| Formula | Space group | System | Theory | Result |
|---|---|---|---|---|
| LiCu3Zn2 | P-3m1 | - | PET-OMAD, Reuss's bound at 300 K, on a structure that the potential relaxed and DFT didn't | MLIP-predicted bulk modulus (Reuss average) at 300 K 92.1 GPa |
| MgZnSe2 | P3m1 | - | PBEsol | εs 8.8 |
| Al3In3Ga2P6As2 | P1 | - | PET-OMat-S (machine-learned potential) | formation energy from the elements -0.39 eV atom⁻¹ |
| AlBN2 | Cm | (100) biaxial strain, ε∥ = +1.6%, ε⊥ = 0 | LDA | computed VBM–CBM gap 2.64 eV |